DFT results

Crystal  Symmetry  Functional  Result
Pd8AuZn2  C2/m  r2SCAN meta-GGA  mean atoms-in-molecules (AIM) charge on Pd -0.12 e; mean atoms-in-molecules (AIM) charge on Au -0.18 e; mean atoms-in-molecules (AIM) charge on Zn 0.56 e
Rh2CuSb  Fm-3m  r2SCAN meta-GGA  mean atoms-in-molecules (AIM) charge on Rh -0.45 e; mean atoms-in-molecules (AIM) charge on Cu 0.25 e; mean atoms-in-molecules (AIM) charge on Sb 0.64 e
KAgHg2Cl6  C2/c  r²SCAN+rVV10  mean atoms-in-molecules (AIM) charge on K 0.87 e; mean atoms-in-molecules (AIM) charge on Ag 0.60 e; mean atoms-in-molecules (AIM) charge on Hg 0.90 e; mean atoms-in-molecules (AIM) charge on Cl -0.55 e
Y3ZnSn2  Pnma  r2SCAN meta-GGA  mean atoms-in-molecules (AIM) charge on Y 1.53 e; mean atoms-in-molecules (AIM) charge on Zn -0.90 e; mean atoms-in-molecules (AIM) charge on Sn -1.84 e
Mg2PtGa6  C2/m  r2SCAN meta-GGA  mean atoms-in-molecules (AIM) charge on Mg 1.59 e; mean atoms-in-molecules (AIM) charge on Pt -1.89 e; mean atoms-in-molecules (AIM) charge on Ga -0.21 e
TaMoO4  Cmmm  r²SCAN+U  mean atoms-in-molecules (AIM) charge on Ta 3.04 e; mean atoms-in-molecules (AIM) charge on Mo 2.05 e; mean atoms-in-molecules (AIM) charge on O -1.27 e
Sr2Pd6ZnB  R-3m  r2SCAN meta-GGA  mean atoms-in-molecules (AIM) charge on Sr 1.39 e; mean atoms-in-molecules (AIM) charge on Pd -0.52 e; mean atoms-in-molecules (AIM) charge on Zn 0.13 e; mean atoms-in-molecules (AIM) charge on B 0.21 e
K2ThSnTe4  P2/m  r²SCAN+rVV10  mean atoms-in-molecules (AIM) charge on K 0.79 e; mean atoms-in-molecules (AIM) charge on Th 2.05 e; mean atoms-in-molecules (AIM) charge on Sn 0.78 e; mean atoms-in-molecules (AIM) charge on Te -1.10 e
C14H12F2MgO6  P21/c  r²SCAN+rVV10  mean atoms-in-molecules (AIM) charge on Mg 1.78 e; mean atoms-in-molecules (AIM) charge on H 0.27 e; mean atoms-in-molecules (AIM) charge on C 0.31 e; mean atoms-in-molecules (AIM) charge on O -1.32 e; mean atoms-in-molecules (AIM) charge on F -0.70 e
Ac3Mg2TaO9  P-3m1  r2SCAN meta-GGA  mean atoms-in-molecules (AIM) charge on Mg 1.75 e; mean atoms-in-molecules (AIM) charge on Ac 2.27 e; mean atoms-in-molecules (AIM) charge on Ta 2.97 e; mean atoms-in-molecules (AIM) charge on O -1.48 e
Mg6InSn2  Immm  r2SCAN meta-GGA  mean atoms-in-molecules (AIM) charge on Mg 1.22 e; mean atoms-in-molecules (AIM) charge on In -2.44 e; mean atoms-in-molecules (AIM) charge on Sn -2.44 e
C3H7MnNO6  Pna21  r²SCAN+U+rVV10  mean atoms-in-molecules (AIM) charge on N -1.18 e; mean atoms-in-molecules (AIM) charge on H 0.31 e; mean atoms-in-molecules (AIM) charge on Mn 1.61 e; mean atoms-in-molecules (AIM) charge on C 1.72 e; mean atoms-in-molecules (AIM) charge on O -1.30 e
LaInTeO6  P-31c  r2SCAN meta-GGA  mean atoms-in-molecules (AIM) charge on La 2.31 e; mean atoms-in-molecules (AIM) charge on In 1.99 e; mean atoms-in-molecules (AIM) charge on Te 3.43 e; mean atoms-in-molecules (AIM) charge on O -1.29 e
Ta2CoNi6  C2/m  r2SCAN meta-GGA  mean atoms-in-molecules (AIM) charge on Ta 1.26 e; mean atoms-in-molecules (AIM) charge on Co -0.40 e; mean atoms-in-molecules (AIM) charge on Ni -0.35 e
DyAlGe  Cmcm  r2SCAN meta-GGA  mean atoms-in-molecules (AIM) charge on Dy 1.44 e; mean atoms-in-molecules (AIM) charge on Al 0.59 e; mean atoms-in-molecules (AIM) charge on Ge -2.03 e
RbLi3Se2  C2/m  r2SCAN meta-GGA  mean atoms-in-molecules (AIM) charge on Rb 0.81 e; mean atoms-in-molecules (AIM) charge on Li 0.87 e; mean atoms-in-molecules (AIM) charge on Se -1.71 e